Crystal, Space group, Theory, Remark, μe along the field (Monte Carlo) [cm²/Vs], Electron ⟨E⟩ at 300 kV/cm [eV], Average electron velocity over the first 50 nm at 300 kV/cm [10⁷ cm/s], Electron drift velocity at 300 kV/cm [10⁷ cm/s]
Ga1 O6 Sc3, No. 148, ensemble Monte Carlo (on r²SCAN's valleys corrected by HSE06), with couplings borrowed from higher states, 8, 0.050, 0.163, 0.16